DFT results

## Ta3SiN (Cmcm, orthorhombic)
r²SCAN results
E_form: -0.84 eV per atom

## HfMgF6 (C2/m, monoclinic)
WC results
E_form: -3.69 eV per atom

## C20H22N2NiO10S2 (P-1, triclinic)
r2SCAN+rVV10 results
E_form: -0.43 eV per atom

## AgF3 (Pnma, orthorhombic)
r²SCAN results
E_form: -1.17 eV per atom

## SnCdSTe (I-4m2, tetragonal)
AM05 results
E_form: -0.34 eV per atom

## MnCd2PbO6 (P2_1/c, monoclinic)
r2SCAN+U results
E_form: -1.40 eV per atom

## W3TaTi2 (P3m1, trigonal)
MACE-MPA-0 (machine-learned potential) results
E_form: -0.06 eV per atom

## Al3ZrY5Si6 (Imm2, orthorhombic)
r²SCAN results
E_form: -0.78 eV per atom

## Ti2O7S (C2/c, monoclinic)
r2SCAN+rVV10 results
E_form: -2.59 eV per atom

## AlMnSr2Te5 (Cmc2_1, orthorhombic)
r2SCAN+rVV10 results
E_form: -1.13 eV per atom

## NaAgSn2F10·2H2O (C2/m)
r²SCAN results
E_form: -2.07 eV per atom

## HoPt2 (Fd-3m)
BEEF-vdW results
E_form: -1.08 eV per atom

## Mg8Mn3O11 (R-3m)
r2SCAN+U results
E_form: -2.74 eV per atom

## Sn5Ga10ZnMg4N20H (P1, triclinic), ISPIN = 1
r²SCAN results
E_form: -0.46 eV per atom

## Pd8TiMg2 (C2/m, monoclinic)
r²SCAN results
E_form: -0.53 eV per atom

## KNa2PO3S (Cm)
DFT-LDA results
remark: doubtful: it includes the strain energy of another functional's geometry
E_form: -2.12 eV per atom

## Zn4RuNb (F-43m, cubic)
r²SCAN results
E_form: -0.15 eV per atom

## C4H6Cl10Ge4 (P-1, triclinic)
rVV10 results
E_form: -0.61 eV per atom

## Ta2Ni0.5Si0.5 (I4/mcm), random alloy
r²SCAN results
E_form: -0.47 eV per atom

## CuNi12Ge3 (P4/mmm, tetragonal)
r²SCAN results
E_form: -0.16 eV per atom

## InZn2Y2 (P4/mbm, tetragonal)
GGA-PBEsol results
E_form: -0.47 eV per atom

## Re2TaSe4Te2 (P3m1, trigonal)
MACE-MPA-0 (machine-learned potential) results
remark: doubtful: it includes the strain energy of another functional's geometry
E_form: -0.16 eV per atom

## Ir4Mg7Ca3 (C2/m, monoclinic)
r²SCAN results
E_form: -0.33 eV per atom

## MgB2SiO6 (R-3)
HSE results
E_form: -2.66 eV per atom